Simulation summary

formula	symmetry	case	method	WF [eV]
Bi₂La₄O(001) surface	I4/mmm, No. 139	-	r²SCAN	2.1
V5SiC2	Immm	(110) surface	r²SCAN	4.0
Al₃FeTi₂(21-31) surface	R-3m, No. 166	-	r²SCAN	4.0
Ga₃Lu(10-11) surface	P6₃/mmc, No. 194	-	r²SCAN	4.2
Ti5Si4	P41212	(101) surface	r²SCAN	4.6
Ag₃Au₄In₂(100) surface	C2/m, No. 12	film thickness 8.8 Å	PBEsol+D3	4.3
Ba₃Ge(021) surface	Cmcm, No. 63	-	r2SCAN+rVV10	2.1
K2NaCdF6	I4/m	(100) surface, 9.0 Å film	r²SCAN	8.0